First-principles data

Calculations on B19 MoPt with r²SCAN yield a dNN(Mo–Mo) of 2.73 Å and a dNN(Pt–Pt) of 2.73 Å.